compound & space group & theory & energy above hull [meV/atom] & states at Fermi level [per eV per atom] & unenhanced Sommerfeld coefficient [mJ/(mol K²)] & density [g/cm³] \\
\hline
LaW4O12 & Im-3m & r2SCAN+U & 32 & 0.20 & 8.2 & 7.71 \\